Calculated properties

SiSn (Sn fraction 0.0625)/SiGe (Ge fraction 0.21875) on a (001) Si0.75Ge0.25 substrate was studied in HSE06 with spin–orbit coupling, where its barrier height for electrons going from the first layer to the second layer equals 0.0426 eV, its barrier height for holes going from the first layer to the second layer equals 0.0131 eV, its calculated bandgap of the first layer equals 0.967 eV and its calculated bandgap of the second layer equals 1.02 eV.

Heusler ScNi2Sn (space group #225) was studied in r2SCAN (remark: metallic, and in good metals electrons carry most of the heat), where its Wiedemann–Franz estimate of κ_e at room temperature equals 17 W m-1 K-1, its B/G equals 2.41, its longitudinal speed of sound equals 5.31 km/s, its transverse elastic wave velocity v_t equals 2.75 km/s, its average sound velocity equals 3.07 km/s, its Θ_D equals 371 K and its κ_ph,min equals 0.99 W m-1 K-1.